DFT results

PdO₂ (P3̄m1, #164), carriers: electrons by a thermal average over PBEsol's bands (fitted to HSE06's) -> electrons' conductivity mass on HSE06's bands 0.898 mₑ
SrZn₂As₂ (P3̄m1, #164) by a thermal average over PBEsol's bands (fitted to HSE06's) -> electrons' conductivity mass on HSE06's bands 0.178 mₑ